Simulation summary

LaScIn2 (P4/mmm) by r²SCAN -> magnitude of the Sc quadrupole coupling constant 4.18 MHz, highest Sc NQR frequency 0.896 MHz
La2RhAgAu (P21/m) by r²SCAN -> La 5d partial density of states at the Fermi level per eV per La atom 0.98, La 4f partial density of states at the Fermi level per eV per La atom 0.095, Rh 4d partial density of states at the Fermi level per eV per Rh atom 0.33, Ag 4d partial density of states at the Fermi level per eV per Ag atom 0.038, Au 5d partial density of states at the Fermi level per eV per Au atom 0.054
WBe12 (I4/mmm) by r²SCAN -> Drude plasma frequency 4.04 eV, root-mean-square Fermi velocity 7.55 ×10⁵ m/s, resistivity–mean free path product (ρλ) 24.5 ×10⁻¹⁶ Ω m², smallest principal plasma frequency 3.53 eV, plasma frequency along the direction where it is highest 4.91 eV, ρλ product along the best axis 17.4 ×10⁻¹⁶ Ω m²
K4Zn2SnGe (Amm2) by r²SCAN -> slope of Eg versus pressure -33.0 meV/GPa, theoretical V(dE_g/dV) 0.56 eV, theoretical logarithmic volume derivative of the minimum direct bandgap 0.71 eV, hydrostatic bulk modulus 17.0 GPa
Mg3P2 (Ia-3), Si on P's site, site 8a at 0 0 0 by r2SCAN with HSE06 band edges -> zero-phonon line for electron capture in charge state 0 1.24 eV, Franck-Condon shift dFC for capture of an electron by a center of charge 0 0.37 eV, average vibrational quantum for electron capture by a centre of charge 0 38 meV, luminescence band maximum for radiative capture of an electron by the defect with charge 0 0.87 eV
Na3WO4Cl (P4/nmm) by HSE -> theoretical band gap 6.3 eV
ordered GaAs0.625Sb0.375 (R3m) by optB88-vdW -> theoretical band gap 0.0 eV
Tl2PuI2Br4 (C2/m) by r2SCAN+U -> EFG Vzz (Tl) -3.04 ×10²¹ V/m², η of the EFG at Tl 0.87, EFG Vzz (I) 17.1 ×10²¹ V/m², η of the EFG at I 0.11, magnitude of the I quadrupole coupling constant 285 MHz, highest I NQR frequency 85.4 MHz